First-principles data

Au4ScCa in P4/mmm, #123 by r²SCAN → size of the Sc NMR quadrupolar coupling CQ 2.77 MHz, frequency of the uppermost Sc NQR line 0.593 MHz
Pd2BaP2 in I4/mmm, #139, spin-orbit: if heavy by linear response in r2SCAN → electron-phonon mass enhancement parameter λ 1.68
NiCo3Rh8Mo4 in Cm, #8 by r²SCAN → volume 13.4 Å^3/atom
Ru5Si3(110)/Bi2Se3(0001) stack by r2SCAN+rVV10 → minimum distance across the interface d_min 2.38 Å, interface dipole (ID) -0.435 eV
YTi2O5 in Pmmn by r²SCAN → energy above the convex hull 74 meV atom⁻¹, E_coh 6.89 eV/atom, density 4.32 g/cm^3
nickel stannate in R-3, #148, at T = 300 K by r2SCAN+U → intragranular κ_lat along the a axis (grain size 100 nm) 6.9 W/mK, κL along b in a single 100 nm grain 6.9 W/mK, κL along c in a single 100 nm grain 6.6 W/mK
(110)-oriented NiIrScY surface in F-43m, #216, 11.6 Å thick by rev-vdW-DF2 (remark: doubtful: it includes the strain energy of another functional's geometry) → E_surf 1.49 J/m2
zincblende indium phosphide, point defect Ga_P by r²SCAN (remark: Ga_P(+1) can rearrange into a lower defect) → metastable ε(+2/+1) − Ev -0.19 eV
V2CuSrO7 in Pnma, #62 by HSE → optical dielectric constant 3.79, refractive index n 1.95, refractive index anisotropy (Δn) 0.126, reflectivity below the band gap 0.103, electronic polarizability 16.8 Å³ per formula unit
NpI3Cl in Cmcm, #63 by r2SCAN+rVV10 → electric field gradient Vzz at Cl 3.84 ×10²¹ V/m², asymmetry parameter of the electric field gradient at Cl 0.19, size of the Cl NMR quadrupolar coupling CQ 7.59 MHz, frequency of the uppermost Cl NQR line 3.82 MHz
Bi3ScCr2O12 in C2/c by r²SCAN → energy above the convex hull 0.0 meV atom⁻¹, E_coh 4.83 eV/atom, density 6.49 g/cm^3, spin-orbit-corrected formation energy per atom -1.867 eV/atom
LiPbSeI in R3m by GGA-PBEsol → lowest q = 0 optical phonon frequency ν_opt (minus sign if imaginary) 55.37 cm^-1, average high-frequency dielectric constant 7.984, orientationally averaged refractive index in the long-wavelength limit 2.825